First-principles data

PET-OMAD-S (machine-learned potential) predicts that ZnAl4Sb4Te in R3m, #160 has a conventional cell volume (hexagonal axes, 30 atoms) of 868.1 Å³.
r2SCAN meta-GGA predicts that LiBe2AlP2Se in P63, #173 has a conventional cell volume (42 atoms) of 678.3 Å³ and a volume per atom of 16.15 Å³.